Y2PaNH4 (R3m) | r²SCAN | magnetic moment per formula unit 0.00 μB
Rb3TlCu2Nb2O2Te6 (P21) | HSEsol | magnetic moment per formula unit 0.00 μB
Li₂AgAs (Cmcm) | r²SCAN+rVV10 | magnetic moment per formula unit 0.00 μB
CsAg2VS4 (Ama2) | r²SCAN+rVV10 | magnetic moment per formula unit 0.00 μB
Al₁₆C₈TeS₇ (I-4) | r²SCANh | magnetic moment per formula unit 0.00 μB
Co₄Be₃Si (I4/mmm) | r²SCAN | magnetic moment per formula unit 0.00 μB
Ta₄Mo₃Ir (Im-3m) | GGA-PBEsol | magnetic moment per formula unit 0.00 μB
orthorhombic hydrocyanic acid | r²SCAN | magnetic moment per formula unit 0.00 μB
NbMoO₄ (Pbcn) | r²SCAN | magnetic moment per formula unit 0.00 μB
La₂GeI₂ (R-3m) | r²SCAN+D4 | magnetic moment per formula unit 0.00 μB
In2Se (P-3m1) | r²SCAN+rVV10 | magnetic moment per formula unit 0.00 μB
CsCu₂Se₂ (I4/mmm) | GGA-PBE | magnetic moment per formula unit 0.00 μB
V2ReRu (Fm-3m) | r²SCAN | magnetic moment per formula unit 0.65 μB
YZnPb (P63/mmc) | r²SCAN | magnetic moment per formula unit 0.00 μB
TlNbF6 (R-3) | r²SCAN+rVV10 | magnetic moment per formula unit 0.00 μB
Bi2RuFeO6 (R3) | r²SCAN (remark: another spin order may be lower) | magnetic moment per formula unit 6.00 μB
KTmS₂ (R-3m) | LDA+U (remark: doubtful: the run may have ended in a false, metastable or unconverged electronic or spin state; other calculations of this phase find no net moment) | magnetic moment per formula unit 1.80 μB
Li₂TaAl (P4mm) | r²SCAN | magnetic moment per formula unit 0.00 μB
FeCo₃GeSi₃ (R3) | GGA-PBE (remark: another spin order may be lower) | magnetic moment per formula unit 1.03 μB
alpha-MoSi2 (I4/mmm) | r²SCAN | magnetic moment per formula unit 0.00 μB
Rh₃Co₄Ni (Pmm2) | mBEEF (remark: another spin order may be lower) | magnetic moment per formula unit 10.39 μB
Cs2RbBiF6 (P21/c) | r²SCAN | magnetic moment per formula unit 0.00 μB
PbTiSnO₆ (Pca2₁) | r²SCAN+rVV10 | magnetic moment per formula unit 0.00 μB
Ti₃Ag₂In₃ (Immm) | r²SCAN | magnetic moment per formula unit 0.00 μB
CaLa2SnO6 (R-3) | HSE | magnetic moment per formula unit 0.00 μB
calcium magnesium orthosilicate (CaMgSiO₄) (P-1) | r²SCAN | magnetic moment per formula unit 0.00 μB
K₃TlF₄ (I4/mmm) | r²SCAN | magnetic moment per formula unit 0.00 μB
W8TcSi (P4/nmm) | r²SCAN | magnetic moment per formula unit 0.00 μB
Th2OsSb (P21/m) | r²SCAN+rVV10 | magnetic moment per formula unit 0.00 μB
melilite-type Eu₂MgSi₂O₇ | r²SCAN | magnetic moment per formula unit 14.00 μB
HfCr₂N₃ (I4/mmm) | GGA-PBE (remark: another spin order may be lower) | magnetic moment per formula unit 5.39 μB
KCo₂Al₈Si (Cmmm) | r²SCAN | magnetic moment per formula unit 0.00 μB